formula, space group, case, functional, remark, result
triclinic LaMnC, "P-1, no. 2", -, r2SCAN, -, worst-axis resistivity scaling figure of merit ρ_0 × λ 162 ×10⁻¹⁶ Ω m²
trigonal BaMg2Bi2, "P-3m1, no. 164", -, HSE06 + SOC, -, σ/τ at zero doping and T = 300 K 4.4e-05 ×10¹⁸ per Ω m s; σ/τ at zero doping and T = 600 K 0.027 ×10¹⁸ per Ω m s; σ/τ at zero doping and T = 900 K 0.32 ×10¹⁸ per Ω m s
tetragonal CrNb2O3, "P4/mmm, no. 123", "double counting: following, bands: r2scan, kelvin: 600", "r2SCAN+DMFT at 600 K, paramagnetic", -, DMFT gap in the paramagnetic phase 0.0 eV; long-time μ_loc (DMFT) 1.85 Bohr magnetons; instantaneous local moment from dynamical mean-field theory 2.37 Bohr magnetons
rhombohedral ThZnPN, "R-3m, no. 166", -, r2SCAN shifted to the HSE06 gap, -, computed offset of the absorption onset above the band gap 0.30 eV; absorption threshold for vertical transitions at α = 10 μm⁻¹ 2.95 eV; absorption coefficient at 589 nm from direct transitions 0.94 per μm; limiting efficiency of a 0.5-micrometre-thick solar cell based on the direct absorption spectrum 17.5 %
cubic NiIr3Ga4, "Im-3m, no. 229", -, PET-OMat-S (machine-learned potential), -, atomic volume 14.0 Å^3/atom
YScCr2Si2C, Cm, -, r2SCAN, "metallic, and in good metals electrons carry most of the heat", B/G ratio 1.40; longitudinal speed of sound 6.78 km s⁻¹; transverse acoustic velocity 4.10 km s⁻¹; v_m 4.54 km s⁻¹; θ_D 539 K; minimal lattice thermal conductivity (k_min) 1.3 W/(m·K)
monoclinic silver(I) permanganate, "P2_1/c, no. 14", -, HSE06 + SOC, -, intrinsic thermopower along the most conductive direction at 900 K 224 μV K⁻¹; intrinsic Seebeck coefficient along the least conductive principal axis at 900 K 478 μV K⁻¹
orthorhombic BaTm2NiO5, "Immm, no. 71", -, r2SCAN+U, -, EFG V_zz (Ba) -11.7 ×10²¹ V/m²; asymmetry parameter η of the Ba EFG tensor 0.66; Ba NQCC (absolute value) 66.9 MHz; highest-frequency Ba NQR line 35.8 MHz; EFG V_zz (Ni) -13.7 ×10²¹ V/m²; asymmetry parameter η of the Ni EFG tensor 0.03
monoclinic RbAgMoBr6, "C2/c, no. 15", -, r2SCAN+U+rVV10, -, EFG V_zz (Mo) 2.03 ×10²¹ V/m²; asymmetry parameter η of the Mo EFG tensor 0.14; Mo NQCC (absolute value) 1.08 MHz; highest-frequency Mo NQR line 0.323 MHz
monoclinic ZnV3O8, "Cm, no. 8", -, r2SCAN+U, -, average Bader volume of Zn 8.9 Å3; average Bader volume of V 6.7 Å3; average Bader volume of O 13.4 Å3
tetragonal CaY4Ag5, "P4/mmm, no. 123", -, r2SCAN, "metallic, and in good metals electrons carry most of the heat", B/G ratio 2.33; longitudinal speed of sound 3.92 km s⁻¹; transverse acoustic velocity 2.05 km s⁻¹; v_m 2.29 km s⁻¹; θ_D 236 K; minimal lattice thermal conductivity (k_min) 0.53 W/(m·K)
double perovskite Ca2FeOsO6, P21/c, -, r2SCAN+U, -, shear modulus of elasticity 85 GPa; tensile modulus 220 GPa
tetragonal MnCoSi2, "P4/mmm, no. 123", -, r2SCAN, -, Fermi-level DOS projected onto Mn 3d orbitals (per eV per Mn atom) 0.22; Fermi-level DOS projected onto Co 3d orbitals (per eV per Co atom) 0.15; Fermi-level DOS projected onto Si 3p orbitals (per eV per Si atom) 0.047
Bi3CmS6, P21/m, -, r2SCAN+rVV10 shifted to the HSE06 gap, -, "n (λ = 589 nm, E nearly ⊥ bc) 3.59; refractive index along the b axis at 589 nm 3.64; refractive index (589 nm, 6° from c) 3.70"
trigonal K3LiHg2F9, "P-3m1, no. 164", -, r2SCAN, -, computed electronic band gap E_g with SOC included 0.00 eV
PbSnS2, Amm2, +0.5% biaxial strain in the (001) plane, HSE06, doubtful, directionally averaged hole effective mass (harmonic mean) 0.215 m0